Calculated properties

Crystal & Space group & Case & Theory & Remark & Thermopower at room temperature for a doping level of 1e+18 cm⁻³ [uV/K] & Thermopower at room temperature for a doping level of 1e+19 cm⁻³ [uV/K] & Thermopower at room temperature for a doping level of 1e+20 cm⁻³ [uV/K] & Thermopower at room temperature for a doping level of 1e+21 cm⁻³ [uV/K] \\
\hline
cubic Zn4P6N12S & I-43m, cubic & electron carriers & r²SCAN with spin–orbit coupling & - & -467 & -273 & -106 & -53 \\
monoclinic ordered SnTe0.2Se0.8 & C2/m, monoclinic & electron carriers & HSE06 with spin–orbit coupling & - & -259 & -243 & -84 & -28 \\
trigonal La3Zn3Ge2SbO14 & P321, trigonal & hole-type charge carriers & HSE06 with spin–orbit coupling & The holes are so heavy that they may hop rather than move in bands, which the calculation assumes & 776 & 578 & 380 & 183 \\
orthorhombic BaTiO3 & C2221, orthorhombic & hole-type charge carriers & r²SCAN with spin–orbit coupling & - & 598 & 401 & 214 & 99 \\